Mn2Pt3Ni2 (#8) by r2SCAN => cell volume V (14 atoms) 195.1 Å³
Hg2SiS4 (#121) by r2SCAN+D4 => conventional cell volume (Z = 2) 341.6 Å³
LiCaGaN2 (#14) by r2SCAN => volume of the conventional unit cell (Z = 4) 234.2 Å³
SnSb (#123) by PBE => conventional cell volume (6 atoms) 178.2 Å³
EuSiB2O6 (#1) by r2SCAN => conventional cell volume 102.6 Å³, number of formula units Z 1
fcc PdH by r2SCAN => unit cell volume 68.96 Å³, number of formula units Z 4
NbRh (#10) by vdW-DF3-opt2 => volume of the conventional unit cell (Z = 3) 93.64 Å³
α-quartz SiO2 (#154) by PBE => volume of the unit cell 120.4 Å³, number of atoms in the cell 9